First-principles data

Formula & Space group & Theory & Result \\
\hline
Cd$_2$Sn$_2$Sb$_3$P & C2, monoclinic & the study of doping limits (r2SCAN+rVV10, against HSE06's band edges) & n-type doping limit below the conduction-band bottom -0.36 eV; p-type doping limit above the valence-band top -0.13 eV; lower doping limit -0.36 eV \\
ZrTiS$_6$ & Pm, monoclinic & the study of doping limits (r2SCAN+rVV10, against HSE06's band edges) & n-type doping limit below the conduction-band bottom -0.72 eV; p-type doping limit above the valence-band top -0.34 eV \\
YBi2O4Cl & P4/mmm & the study of doping limits (r2SCAN, against HSE06's band edges) & n-type doping limit below the conduction-band bottom -0.77 eV; p-type doping limit above the valence-band top 0.94 eV \\
AgCuAl2S4 & I-42m & the study of doping limits (r2SCAN, against HSE06's band edges) & n-type doping limit below the conduction-band bottom 1.29 eV; p-type doping limit above the valence-band top -0.25 eV \\
α-PbO2-type germanium(IV) oxide & - & the study of doping limits (r2SCAN, against HSE06's band edges) & n-type doping limit below the conduction-band bottom -1.25 eV; p-type doping limit above the valence-band top 0.89 eV \\
orthorhombic zinc tin nitride & Pna2$_1$, orthorhombic & the study of doping limits (r2SCAN, against HSE06's band edges) & n-type doping limit below the conduction-band bottom -0.97 eV; p-type doping limit above the valence-band top 0.90 eV; lower doping limit -0.97 eV \\